the anti-Ruddlesden–Popper Ca4Bi2O(001)/cubic Ca3BiN(100) heterointerface was studied in r2SCAN+rVV10 with HSE06 band edges, where its valence band step from Ca3BiN to Ca4Bi2O equals -1.02 eV and its conduction band step from Ca3BiN to Ca4Bi2O equals -0.801 eV.

Within r2SCAN+rVV10 with HSE06 band edges, the tetragonal SrWO4(101)/hexagonal WS2(0001) heterointerface is found to have a valence band step from WS2 to SrWO4 of -1.34 eV and a conduction band step from WS2 to SrWO4 of 3.10 eV.

Within r2SCAN+rVV10 with HSE06 band edges, the hexagonal CdSe(10-10)/trigonal BaZnO2(10-10) heterointerface is found to have a valence band step from BaZnO2 to CdSe of 1.13 eV and a conduction band step from BaZnO2 to CdSe of -1.39 eV.

Within r2SCAN+rVV10 with HSE06 band edges, the hexagonal MoS2(0001)/tetragonal MnO2(110) heterointerface is found to have a valence band step from MnO2 to MoS2 of 1.11 eV and a conduction band step from MnO2 to MoS2 of 0.78 eV.

Pbcm CaNb2O4(100) on Pa-3 RuSe2(100) was studied in r2SCAN+rVV10 with HSE06 band edges, where its valence band step from RuSe2 to CaNb2O4 equals 0.80 eV and its conduction band step from RuSe2 to CaNb2O4 equals 1.67 eV.

Within r2SCAN+rVV10 with HSE06 band edges, the rhombohedral KNdS2(10-14)/monoclinic BaBiO3(010) heterointerface (remark: 4f levels left out) is found to have a valence band step from BaBiO3 to KNdS2 of -0.13 eV and a conduction band step from BaBiO3 to KNdS2 of 2.36 eV.

Within r2SCAN+rVV10 with HSE06 band edges, the rhombohedral LaAlO3(11-20)/tetragonal CdZnTe2(100) [zincblende (110)] heterointerface, lattice match 2 is found to have a valence band step from CdZnTe2 to LaAlO3 of -2.89 eV and a conduction band step from CdZnTe2 to LaAlO3 of 0.824 eV.

Within r2SCAN+rVV10 with HSE06 band edges, the pyrochlore La2Zr2O7(110)/tetragonal ZnSnP2(110) heterointerface is found to have a valence band step from ZnSnP2 to La2Zr2O7 of -2.94 eV and a conduction band step from ZnSnP2 to La2Zr2O7 of 0.89 eV.

the tetragonal Sr4P2O(110)/rhombohedral NaErS2(0001) heterointerface was studied in r2SCAN+rVV10 with HSE06 band edges (remark: 4f levels left out), where its valence band step from NaErS2 to Sr4P2O equals 2.02 eV and its conduction band step from NaErS2 to Sr4P2O equals 0.79 eV.

Within r2SCAN+rVV10 with HSE06 band edges, the trigonal HfS2(0001)/palmierite-type Ba3P2O8(0001) heterointerface is found to have a valence band step from Ba3P2O8 to HfS2 of -0.71 eV and a conduction band step from Ba3P2O8 to HfS2 of -5.92 eV.

the cubic Ge(111)/cubic HfO2(111) heterointerface was studied in r2SCAN+rVV10 with HSE06 band edges, where its valence band step from HfO2 to Ge equals 3.19 eV and its conduction band step from HfO2 to Ge equals -1.57 eV. When the interface of Ge with HfO2 is measured, the valence band offset is 3 eV (Ge's edge is the higher, film, oxide grown by MOCVD, internal photoemission) and the conduction band offset is 2 eV (HfO2's edge is the higher, film, MOCVD oxide, internal photoemission).

the cubic CeO2(111)/rhombohedral YOF(0001) heterointerface was studied in r2SCAN+rVV10 with HSE06 band edges, where its valence band step from YOF to CeO2 equals -0.365 eV and its conduction band step from YOF to CeO2 equals -3.55 eV.

Within r2SCAN+rVV10 with HSE06 band edges, I4/mmm CsAuCl3(001) on P41212 SiO2(001) is found to have a valence band step from SiO2 to CsAuCl3 of 3.98 eV and a conduction band step from SiO2 to CsAuCl3 of -2.74 eV.

the tetragonal ZrO2(100)/orthorhombic Bi2GeO5(100) heterointerface was studied in r2SCAN+rVV10 with HSE06 band edges, where its valence band step from Bi2GeO5 to ZrO2 equals -0.461 eV and its conduction band step from Bi2GeO5 to ZrO2 equals 1.70 eV.

Within r2SCAN+rVV10 with HSE06 band edges, the chalcopyrite CuBS2(101)/rhombohedral Al2O3(01-12) heterointerface is found to have a valence band step from Al2O3 to CuBS2 of 3.63 eV and a conduction band step from Al2O3 to CuBS2 of -1.83 eV.

Within r2SCAN+rVV10 with HSE06 band edges, the rhombohedral SrNiF6(11-20)/tetragonal TeO2(101) heterointerface is found to have a valence band step from TeO2 to SrNiF6 of -1.69 eV and a conduction band step from TeO2 to SrNiF6 of -1.98 eV.

Within r2SCAN+rVV10 with HSE06 band edges, Fm-3m Cs2TeBr6(100) on Cmc21 SrBi2Ta2O9(100) is found to have a valence band step from SrBi2Ta2O9 to Cs2TeBr6 of 1.40 eV and a conduction band step from SrBi2Ta2O9 to Cs2TeBr6 of 0.10 eV.

Within hybrid DFT (HSE06), F-43m InP(100) on F-43m InAs(100), fit 4 is found to have a valence band step from InAs to InP of -0.37 eV.

P63/mmc MoS2(0001) on Fm-3m PbF2(111) was studied in r2SCAN+rVV10 with HSE06 band edges, where its valence band step from PbF2 to MoS2 equals 1.78 eV.

Within r2SCAN+rVV10 with HSE06 band edges, I41/amd TiO2(112) on P63mc ZnO(11-20) is found to have a valence band step from ZnO to TiO2 of -0.350 eV and a conduction band step from ZnO to TiO2 of 0.721 eV. Experimentally, the interface of TiO2 with ZnO has a valence band offset of 0.57 eV (ZnO's edge is the higher, TiO2 is anatase) and a conduction band offset of 0.1 eV (ZnO's edge is the higher, nanostructure, ZnO nanosheets on rutile TiO2 nanowires, XPS and optical gaps).

P63mc AlN(10-10) on R-3m CaGa2As2(10-14) was studied in r2SCAN+rVV10 with HSE06 band edges, where its valence band step from CaGa2As2 to AlN equals -3.40 eV and its conduction band step from CaGa2As2 to AlN equals 1.84 eV.

the antifluorite Mg2Si(110)/rhombohedral CaCN2(01-12) heterointerface was studied in r2SCAN+rVV10 with HSE06 band edges, where its valence band step from CaCN2 to Mg2Si equals 2.53 eV and its conduction band step from CaCN2 to Mg2Si equals -1.79 eV.

Within r2SCAN+rVV10 with dielectric-dependent hybrid r2SCAN band edges, the tetragonal CdSnP2(110)/tetragonal ZnGeAs2(110) heterointerface (remark: not checked against measurements) is found to have a valence band step from ZnGeAs2 to CdSnP2 of -0.40 eV and a conduction band step from ZnGeAs2 to CdSnP2 of -0.09 eV.

Within r2SCAN+rVV10 with HSE06 band edges, the orthorhombic MgB4(001)/monoclinic MnPS3(001) heterointerface is found to have a valence band step from MnPS3 to MgB4 of 2.00 eV and a conduction band step from MnPS3 to MgB4 of -0.315 eV.

Within r2SCAN+rVV10 with HSE06 band edges, the orthorhombic BaCO3(101)/rhombohedral CaPdF6(01-12) heterointerface is found to have a valence band step from CaPdF6 to BaCO3 of 2.25 eV and a conduction band step from CaPdF6 to BaCO3 of 4.08 eV.

Within r2SCAN+rVV10 with HSE06 band edges, P42/mnm ZnF2(100) on Pnma SrIn2O4(001) is found to have a valence band step from SrIn2O4 to ZnF2 of -2.39 eV and a conduction band step from SrIn2O4 to ZnF2 of 0.28 eV.

Within r2SCAN+rVV10 with HSE06 band edges, the perovskite YScO3(001)/cubic GaAs(110) heterointerface is found to have a valence band step from GaAs to YScO3 of -2.54 eV and a conduction band step from GaAs to YScO3 of 2.46 eV.

Within r2SCAN+rVV10 with HSE06 band edges, F-43m GaSb(110) on P-4m2 InGaAs2(100) [zincblende (110)] (remark: not checked against measurements) is found to have a valence band step from InGaAs2 to GaSb of 0.55 eV and a conduction band step from InGaAs2 to GaSb of 0.61 eV.

R-3m CsICl2(01-12) on I-42d CuAlTe2(103) was studied in r2SCAN+rVV10 with HSE06 band edges, where its valence band step from CuAlTe2 to CsICl2 equals -1.22 eV and its conduction band step from CuAlTe2 to CsICl2 equals -0.12 eV.

the orthorhombic PtO2(110)/cubic InSb(110) heterointerface was studied in r2SCAN+rVV10 with HSE06 band edges, where its valence band step from InSb to PtO2 equals -1.13 eV and its conduction band step from InSb to PtO2 equals 0.90 eV.

the tetragonal Sr2ZnN2(110)/hexagonal ZnO(10-10) heterointerface, lattice match 2 was studied in r2SCAN+rVV10 with HSE06 band edges, where its valence band step from ZnO to Sr2ZnN2 equals 1.06 eV and its conduction band step from ZnO to Sr2ZnN2 equals 0.164 eV.

R-3c InBO3(10-11) on R3m InGaZnO4(11-20) was studied in r2SCAN+rVV10 with HSE06 band edges, where its valence band step from InGaZnO4 to InBO3 equals -0.26 eV and its conduction band step from InGaZnO4 to InBO3 equals 1.51 eV.